{"formula": "triclinic C9H5N", "sg": "P-1", "case": "at p = 3 GPa", "xc": "non-SCC DFTB+LJ (tight binding)", "remark": "doubtful", "m_h* (harmonic average over directions) [m0]": 5.636}
{"formula": "Ni5ZnTe", "sg": "P4/mmm", "xc": "DFT (r2SCAN)", "E_form [eV atom⁻¹]": -0.1}
{"formula": "tetragonal SnCs3Br7", "sg": "P4/mbm", "xc": "r2SCAN+rVV10", "normalized first moment of the occupied Br 4p projected density of states about the VBM [eV]": -1.45}
{"formula": "monoclinic BeFrCl3", "sg": "C2/m", "xc": "r2SCAN+rVV10", "electron effective mass m_e* along the b direction [m0]": 0.37, "effective mass of electrons at an angle of 2° to the crystallographic a axis [m0]": 0.38, "effective electron mass at 2° to the ab-plane normal [m0]": 0.40}
{"formula": "triclinic Zn2NbTi2", "sg": "P-1", "xc": "DFT (r2SCAN)", "DOS at the Fermi level [per eV per atom]": 0.78}
{"formula": "trigonal Ti6N2O", "sg": "P-31m", "xc": "SevenNet-l3i5 (machine-learned potential)", "V/N [Å3/atom]": 13}
{"formula": "rhombohedral K3H(CO3)", "sg": "R-3c", "xc": "hybrid DFT (HSE06)", "theoretical energy band gap [eV]": 5.7}
{"formula": "hexagonal PdNaCsSi2", "sg": "P-6m2", "xc": "DFT-LDA", "bulk modulus B [GPa]": 26}
{"formula": "rhombohedral V2Ba3O8", "sg": "R-3m", "xc": "PBE+D3", "lattice constant a [Å]": 5.790, "c-axis length [Å]": 21.294, "experiment": "a = 5.78, c = 21.34 Å (single crystal, 298 K)"}
{"formula": "tetragonal InMgSc6(001) surface", "sg": "P4/mmm", "case": "top layer ScIn, then 2 Sc", "xc": "DFT (r2SCAN)", "WF [eV]": 3.3}
{"formula": "cubic Co5LiS8", "sg": "F-43m", "xc": "DFT (r2SCAN)", "DOS at the Fermi level [per eV per atom]": 0.37}
{"formula": "orthorhombic ZnAu3Cu4", "sg": "Immm", "xc": "DFT (r2SCAN)", "unscreened Drude ħω_p [eV]": 7.44, "minimum unscreened plasma energy over polarizations [eV]": 7.29, "−ε_1/ε_2 at 633 nm": 1.8, "solar absorptance of an opaque sample [%]": 21, "visible light transmittance of a 10 nm film [%]": 42, "energy width ΔE of the hyperbolic window [eV]": 0.00}
{"formula": "monoclinic AlMo3V2", "sg": "C2/m", "xc": "DFT (r2SCAN)", "unscreened Drude ħω_p [eV]": 3.22, "minimum unscreened plasma energy over polarizations [eV]": 2.74, "energy of the lowest plasmon mode [eV]": 22.48, "solar absorptance of an opaque sample [%]": 37, "visible light transmittance of a 10 nm film [%]": 15, "energy width ΔE of the hyperbolic window [eV]": 0.00}
{"formula": "Cs2PtAs2", "sg": "Cmcm", "xc": "DFT (PBEsol)", "bulk modulus B [GPa]": 20}
{"formula": "MnAl3N4", "sg": "Pm", "case": "(110) surface", "xc": "DFT (r2SCAN)", "E_surf [J m⁻²]": 2.1}
{"formula": "Cu3Al2Sn", "sg": "Amm2", "case": "on the lattice of Cu3In2Sn", "xc": "DFT (r2SCAN)", "mean NN distance [Å]": 2.605, "mean distance between the aluminum site and the 13 closest atoms [Å]": 3.078}
{"formula": "tetragonal Ir4Co5", "sg": "I4/mmm", "xc": "DFT (r2SCAN)", "bulk modulus B [GPa]": 267}
{"formula": "MgO", "case": "[001], [110] shear strain component = +4.5%", "xc": "r2SCAN+D3(BJ)", "ε(0)": 9, "experiment": "unstrained MgO (cubic, Fm-3m): static permittivity = 9.6"}
{"formula": "monoclinic Ta3InO9", "sg": "P21/m", "case": "hole carriers", "xc": "r2SCAN with spin–orbit coupling", "thermopower S with 1e+18 carriers/cm³ at 900 K [μV K⁻¹]": 846, "thermopower S with 1e+19 carriers/cm³ at 900 K [μV K⁻¹]": 648, "thermopower S with 1e+20 carriers/cm³ at 900 K [μV K⁻¹]": 449, "thermopower S with 1e+21 carriers/cm³ at 900 K [μV K⁻¹]": 252}
{"formula": "tetragonal ordered Cd0.2Zn0.8Se", "sg": "I-4m2", "xc": "DFT (r2SCAN)", "phonon frequency ω of the mode with the highest Raman intensity [cm⁻¹]": 236, "area percentage of the strongest Raman peak": 22, "Raman scattering efficiency of the most intense mode [×10⁻⁹ per cm per sr]": 38, "summed Raman efficiency ΣS_i (all peaks) [×10⁻⁹ per cm per sr]": 180, "average electronic dielectric constant": 6.47}
{"formula": "monoclinic Ti5HfN6", "sg": "C2/m", "xc": "DFT (r2SCAN)", "Hf 5d PDOS at E_F (states/eV/Hf atom)": 0.26, "Ti 3d PDOS at E_F (states/eV/Ti atom)": 0.78, "N 2p PDOS at E_F (states/eV/N atom)": 0.11}
{"formula": "CdMnS2", "sg": "Cm", "case": "+1% biaxial strain in the (100) plane, other dimensions held", "xc": "hybrid DFT (HSE06)", "highest spin moment of any atom [μB]": 4.425}
{"formula": "monoclinic NbTiDyCaO4N2", "sg": "Pc", "xc": "hybrid DFT (HSE06)", "remark": "4f levels left out", "theoretical energy band gap [eV]": 2.6}
{"formula": "orthorhombic PNF2", "sg": "Cmc21", "case": "P 2p core-level photoemission, reference: CoP, in space group 62", "xc": "DFT (r2SCAN)", "BE relative to the VBM [eV]": 132.36, "core-electron binding energy shift (ΔCEBE) [eV]": 2.86, "core-level shift excluding final-state screening [eV]": -0.19, "core-level shift due to final-state effects [eV]": 3.05}
{"formula": "rock-salt SrO", "sg": "Fm-3m", "case": "C incorporated on the O sublattice (C_{O})", "xc": "r2SCAN with HSE06 band edges", "remark": "further charges may be stable", "0–0 transition energy for electron capture starting from charge state +4 [eV]": 2.48, "d_FC (electron capture, initial charge state +4) [eV]": 1.39, "peak photon energy emitted if electron capture by the +4 charge state is radiative [eV]": 1.08, "emission linewidth at 300 K for electron capture by the +4 charge state [eV]": 0.67}
{"formula": "Sc2PdSi3", "sg": "P6/mmm", "xc": "DFT (r2SCAN)", "average Bader charge of Sc [e]": 1.60, "average Bader charge of Pd [e]": -1.54, "average Bader charge of Si [e]": -0.55}
{"formula": "monoclinic SrBa2B2S6", "sg": "C2/m", "xc": "r2SCAN+rVV10", "root-mean-square displacement of Ba along one axis at 298 K [Å]": 0.124, "root-mean-square displacement of Sr along one axis at 298 K [Å]": 0.120, "root-mean-square displacement of B along one axis at 298 K [Å]": 0.106, "root-mean-square displacement of S along one axis at 298 K [Å]": 0.130}
{"formula": "monoclinic C4H12Br4PtS2", "sg": "P21/c", "xc": "r2SCAN+rVV10", "electron effective mass along a direction 3° from [001] [m0]": 1.3, "electron effective mass at 3° from the normal to the bc plane [m0]": 2.7, "electron effective mass m_e* along the b direction [m0]": 4.0}
{"formula": "cubic spinel Ge3N4", "xc": "DD-RSH-CAM with spin-orbit coupling", "theoretical energy band gap [eV]": 3.8}
{"formula": "orthorhombic RhGa2CuS5", "sg": "Cmcm", "xc": "r2SCAN+rVV10", "maximum local magnetic moment [μB]": 0.45, "μ_0M_s [T]": 0.04, "unsigned degree of spin polarisation at E_F [%]": 63, "energy by which FM order is favored over the best competing order [meV per magnetic atom]": 5}
{"formula": "orthorhombic GaRuTi", "sg": "Imma", "xc": "DFT (r2SCAN)", "V/N [Å3/atom]": 15}
{"formula": "tetragonal AlCd2AgS4", "sg": "I-42m", "case": "vacancy on the Al sublattice (V_{Al})", "xc": "r2SCAN with HSE06 band edges", "remark": "further charges may be stable", "emission linewidth at 300 K for electron capture by the 0 charge state [eV]": 0.26}